{"formula": "Si2CN4", "sg": "Aea2", "case": "(001) in-plane biaxial strain of -1%", "xc": "r²SCAN", "ε(0)": 6.4}
{"formula": "CsKNi(CN)4", "sg": "C2/c", "xc": "r²SCAN", "ε(0)": 5.6}
{"formula": "wurtzite GaAs", "sg": "P63mc", "xc": "r²SCAN", "ε(0)": 12.9, "measured": "GaAs (zinc blende, F-43m): static permittivity 13.18 (300 K)"}
{"formula": "CuIn5Te8", "sg": "P-42m", "xc": "r2SCAN and r2SCAN+rVV10", "ε(0)": 13.0}
{"formula": "Na2RhO2F", "sg": "P-3m1", "xc": "PBEsol", "ε(0)": 8.2}
{"formula": "CsRb3O4", "sg": "C2", "xc": "PBEsol", "ε(0)": 7.5}
{"formula": "Sr(N3)2", "sg": "Fddd", "xc": "RPBE", "ε(0)": 8.1, "measured": "static permittivity 8.3"}
{"formula": "Sr2CaWO6", "sg": "C2/m", "xc": "r²SCAN", "ε(0)": 23.9}